First-principles data

crystal	symmetry	system	functional	remark	result
PbHgS$_2$	Amm2, no. 38	in the PbSnS$_2$ lattice	rev-vdW-DF2	-	calculated band gap 0.00 eV
YCuF$_6$	R$\bar{3}$, no. 148	-	HSE06	doubtful: it relaxed to a cell whose proportions differ from the given one's by over 8%	electron effective mass 1.58 electron masses